Simulation summary

We ran r2SCAN meta-GGA on ScNb2Mn9 (space group C2/m) and found that its theoretical electronic band gap is 0.00 eV. We ran r2SCAN+U on Li3Cr4O8 (space group R-3m) and found that its theoretical smallest direct gap is 0.53 eV.